{"formula": "NaCuZrSe3", "sg": "Pnma", "xc": "r2SCAN", "quadrupole coupling size (Cu) [MHz]": 10.8, "highest NQR line (Cu) [MHz]": 5.42, "field gradient Vzz (Zr) [×10²¹ V/m²]": -2.70, "field gradient's asymmetry (Zr)": 0.49, "quadrupole coupling size (Zr) [MHz]": 11.5, "highest NQR line (Zr) [MHz]": 3.31}
{"formula": "trigonal LiMnVF6", "sg": "P321", "xc": "r²SCAN+U", "quadrupole coupling size (V) [MHz]": 11.1, "highest NQR line (V) [MHz]": 2.31}